{"compound": "AgSbSeTe", "space_group": "P3m1", "method": "MACE-MPA-0 (machine-learned potential)", "cell volume V (4 atoms) [Å³]": 108.5}
{"compound": "P3Sb", "space_group": "P1", "method": "r2SCAN+D3(BJ)", "cell volume V (4 atoms) [Å³]": 90.30}
{"compound": "Hg4STe3", "space_group": "Cm", "method": "DFT-r2SCAN", "remark": "doubtful: two programs disagree under PBEsol", "cell volume V [Å³]": 527.2, "number of atoms in the cell": 16, "volume per atom [Å³]": 32.95}
{"compound": "C2SSeTi4", "space_group": "P-6m2", "method": "DFT-r2SCAN", "cell volume V (8 atoms) [Å³]": 103.5}
{"compound": "LaNi3Si2", "space_group": "Imma", "method": "DFT-r2SCAN", "cell volume V [Å³]": 351.1, "number of atoms in the cell": 24}
{"compound": "AlCo2Ir", "space_group": "P4/mmm", "method": "r2SCAN+rVV10", "cell volume V (4 atoms) [Å³]": 47.22}
{"compound": "F4KRh", "space_group": "C2/c", "method": "DFT-r2SCAN", "cell volume V (24 atoms) [Å³]": 340.1, "volume per atom [Å³]": 14.17}
{"compound": "Co2CuSe3", "space_group": "P21/m", "method": "r2SCAN+rVV10", "cell volume V [Å³]": 394.1, "number of atoms in the cell": 24}
{"compound": "Rb4NbSbCl12", "space_group": "P4/mmm", "method": "r2SCAN+rVV10", "cell volume V [Å³]": 512.1, "number of formula units Z": 1}
{"compound": "Na3LaH2O2", "space_group": "I4/mmm", "method": "DFT-HSE06", "cell volume V (Z = 2) [Å³]": 233.8, "volume per atom [Å³]": 14.61}
{"compound": "BiLaNa2S4", "space_group": "P2/m", "method": "DFT-PBEsol", "cell volume V [Å³]": 193.1, "number of formula units Z": 1}
{"compound": "La2W4PbSiGe2C2", "space_group": "I4mm", "method": "rev-vdW-DF2", "cell volume V (24 atoms) [Å³]": 427.8}
{"compound": "Ba2Mn2FeCoP4", "space_group": "C222", "method": "MS0", "remark": "doubtful: a missing or small moment may come from starting with too little spin, or none", "cell volume V [Å³]": 358.7, "number of formula units Z": 2}
{"compound": "OsO3", "space_group": "Pm-3m", "method": "DFT-PBE", "cell volume V [Å³]": 53.78, "number of formula units Z": 1}
{"compound": "TiNbAl6", "space_group": "Cmmm", "method": "DFT-r2SCAN", "cell volume V (16 atoms) [Å³]": 250.9}
{"compound": "zinc tungsten oxide (ZnWO4)", "space_group": "I41/a", "method": "rVV10", "cell volume V (24 atoms) [Å³]": 280.2}